BiMnInO6 (P-31c)
functional: r2SCAN+U
average phonon frequency of the Bi atoms: 154 cm⁻¹
average phonon frequency of the Mn atoms: 340 cm⁻¹
average phonon frequency of the In atoms: 156 cm⁻¹
average phonon frequency of the O atoms: 445 cm⁻¹

Mn2VSe4 (C2/m)
functional: DFT-r2SCAN
average phonon frequency of the Mn atoms: 158 cm⁻¹
average phonon frequency of the V atoms: 176 cm⁻¹
average phonon frequency of the Se atoms: 136 cm⁻¹

CuFeCr4Se4S4 (F-43m)
functional: DFT-r2SCAN
average phonon frequency of the Cu atoms: 105 cm⁻¹
average phonon frequency of the Fe atoms: 212 cm⁻¹
average phonon frequency of the Cr atoms: 225 cm⁻¹
average phonon frequency of the Se atoms: 161 cm⁻¹
average phonon frequency of the S atoms: 266 cm⁻¹

NiSb2O6 (P42/mnm)
functional: r2SCAN+U
average phonon frequency of the Ni atoms: 235 cm⁻¹
average phonon frequency of the Sb atoms: 243 cm⁻¹
average phonon frequency of the O atoms: 484 cm⁻¹

Nb4V2Si5 (Ibam)
functional: DFT-r2SCAN
average phonon frequency of the Nb atoms: 186 cm⁻¹
average phonon frequency of the V atoms: 258 cm⁻¹
average phonon frequency of the Si atoms: 326 cm⁻¹

Ag2CdSiTe3Se (Cm)
functional: r2SCAN+rVV10
average phonon frequency of the Ag atoms: 79 cm⁻¹
average phonon frequency of the Cd atoms: 88 cm⁻¹
average phonon frequency of the Si atoms: 320 cm⁻¹
average phonon frequency of the Te atoms: 110 cm⁻¹
average phonon frequency of the Se atoms: 146 cm⁻¹

Sr4Mn3O10 (Cmce)
functional: r2SCAN+U
average phonon frequency of the Sr atoms: 130 cm⁻¹
average phonon frequency of the Mn atoms: 349 cm⁻¹
average phonon frequency of the O atoms: 415 cm⁻¹

Rb3PS4 (Pnma)
functional: r2SCAN+rVV10
average phonon frequency of the Rb atoms: 74 cm⁻¹
average phonon frequency of the P atoms: 408 cm⁻¹
average phonon frequency of the S atoms: 220 cm⁻¹

SrCl2·6H2O (P321)
functional: r2SCAN+rVV10
average phonon frequency of the Sr atoms: 132 cm⁻¹
average phonon frequency of the O atoms: 370 cm⁻¹
average phonon frequency of the H atoms: 1643 cm⁻¹
average phonon frequency of the Cl atoms: 128 cm⁻¹

CrMoF6 (R-3)
functional: r2SCAN+U
average phonon frequency of the Cr atoms: 343 cm⁻¹
average phonon frequency of the Mo atoms: 232 cm⁻¹
average phonon frequency of the F atoms: 322 cm⁻¹

cristobalite-like GeSe2 (I-42d)
functional: r2SCAN+rVV10
average phonon frequency of the Ge atoms: 201 cm⁻¹
average phonon frequency of the Se atoms: 140 cm⁻¹

BaRuO4 (P21/c)
functional: DFT-r2SCAN
average phonon frequency of the Ba atoms: 92 cm⁻¹
average phonon frequency of the Ru atoms: 229 cm⁻¹
average phonon frequency of the O atoms: 379 cm⁻¹